Simulation summary

formula & symmetry & method & result \\
\hline
K2BaBiH & P4/mmm & r2SCAN+rVV10 & energy offset between the first and second valence bands 0.00 eV \\
AgInGa & F-43m & DFT (r2SCAN) & formation energy per atom 0.03 eV/atom \\